Calculations on PbLaAgSe3 (space group P2_1/m) with DFT (r2SCAN) yield a mean distance from the Pb site to its 10 nearest neighbours of 3.395 Å. With DFT (r2SCAN), we obtain for NbP2S8 (space group P-4n2) an electron Frohlich coupling of 1.42, an electron polaron binding of 63 meV, a hole Frohlich coupling of 1.92, a hole polaron binding of 87 meV and a mean longitudinal polar phonon of 44 meV. With DFT (PBEsol), we obtain for ordered Cd0.2Zn0.8S0.8Se0.2 (space group R3m) a lowest optical phonon at the zone centre (negative if imaginary) of 32.17 cm⁻¹. With r²SCAN on a learned potential's paths, we obtain for Ca migration by the vacancy mechanism in CaV2O6 (space group C2/m) (charge: 2, path: the easiest) a migration barrier of 1.10 eV.